r2SCAN predicts that BaCuGaSr (space group R3m) has a unit cell volume (hexagonal axes) of 431.5 Å³ and a number of formula units Z of 3. r²SCAN-L predicts that Bi3Hf4Ir4Sb (space group P-43m) has a cell volume (Z = 1) of 263.2 Å³ and a volume per atom of 21.93 Å³. PBE gives rock-salt NbC (space group Fm-3m) a unit cell volume of 90.08 Å³ and a number of formula units Z of 4. PBE predicts that Ga4InSb5 (space group R3m) has a unit cell volume (hexagonal axes) of 939.2 Å³ and a number of atoms in the cell of 30. r²SCAN+rVV10 predicts that C7H8N2O3S (space group P-1) has a unit cell volume (42 atoms) of 395.2 Å³. r2SCAN gives Pb2Y (space group Cmcm) a unit cell volume (Z = 4) of 342.2 Å³ and a volume per atom of 28.52 Å³. TM predicts that BaCo2Sb2 (space group I4/mmm) has a conventional cell volume of 218.2 Å³, a number of atoms in the cell of 10 and a volume per atom of 21.82 Å³. r2SCAN predicts that SrCaAs2O7 (space group P-1) has a cell volume V (Z = 2) of 308.9 Å³. HSE06 predicts that tetragonal O3PbTi has a unit-cell volume (5 atoms) of 67.95 Å³ and a volume per atom of 13.59 Å³. HSE06 gives Ag2IrCuAl2 (space group F222) a volume of the unit cell of 410.1 Å³ and a number of atoms in the cell of 24. r2SCAN gives AlCaPt2 (space group Cmcm) a cell volume V of 292.8 Å³ and a number of atoms in the cell of 16. r²SCAN+rVV10 gives PtSr4 (space group Cmce) a unit cell volume of 902.2 Å³, a number of formula units Z of 4 and a volume per atom of 45.11 Å³. HSE06 gives La3S3Se2TeTl3 (space group Cm) a unit cell volume (24 atoms) of 769.6 Å³ and a volume per atom of 32.07 Å³. r²SCAN+U+rVV10 gives CsBiMn4Cl6 (space group F-43m) a volume of the unit cell of 1863 Å³, a number of formula units Z of 4 and a volume per atom of 38.82 Å³. r²SCAN+rVV10 predicts that HgMg3Te4 (space group P-43m) has a unit-cell volume (8 atoms) of 269.4 Å³ and a volume per atom of 33.68 Å³. PBE predicts that HfN4Si2 (space group Pm) has a volume of the unit cell (Z = 2) of 176.3 Å³ and a volume per atom of 12.59 Å³. r2SCAN predicts that Bi4Pt4Ti3 (space group I-42m) has a unit cell volume (22 atoms) of 502.3 Å³. LDA predicts that TiAl7 (space group Fm-3m) has a unit cell volume of 491.8 Å³ and a number of atoms in the cell of 32. LAK predicts that O3SrZr (space group Amm2) has a unit cell volume (10 atoms) of 146.3 Å³ and a volume per atom of 14.63 Å³. r²SCAN+rVV10 predicts that BiCGaO5 (space group P21/c) has a cell volume V (32 atoms) of 358.4 Å³. SevenNet-l3i5 (machine-learned potential) predicts that As3BiNi4 (space group Pmm2) has a unit cell volume of 127.6 Å³ and a number of atoms in the cell of 8. r²SCAN+D3(BJ) predicts that ClFH4K6 (space group C2/m) has a unit cell volume (Z = 2) of 548.0 Å³. PET-OMat-S (machine-learned potential) gives Co2GeMn (space group Fm-3m) a cell volume V (Z = 4) of 188.7 Å³. PBE gives InKOS (space group Pmm2) a unit cell volume (4 atoms) of 98.78 Å³. PBEsol gives Au4Sr5 (space group P21/c) a unit-cell volume (Z = 2) of 542.0 Å³. r2SCAN predicts that NpTi2O6 (space group C2/m) has a unit cell volume (18 atoms) of 222.8 Å³ and a volume per atom of 12.38 Å³. LDA predicts that BeCd2Te4Zn (space group I-4) has a cell volume of 452.0 Å³, a number of formula units Z of 2 and a volume per atom of 28.25 Å³. PET-OMat-S (machine-learned potential) gives GeMoZr (space group Pnma) a cell volume V of 211.5 Å³ and a number of atoms in the cell of 12. r²SCAN+rVV10 predicts that RbAgC2 (space group P4/mmm) has a volume of the unit cell (4 atoms) of 103.9 Å³. HSE06 gives Lu5Se4P (space group I4/mmm) a conventional cell volume (Z = 2) of 442.4 Å³ and a volume per atom of 22.12 Å³. HISS gives AlGaS2SeTeZn (space group P1) a volume of the conventional unit cell of 168.5 Å³ and a number of atoms in the cell of 7. PBEsol gives Heusler InPd2Sc a unit cell volume (Z = 4) of 272.5 Å³ and a volume per atom of 17.03 Å³.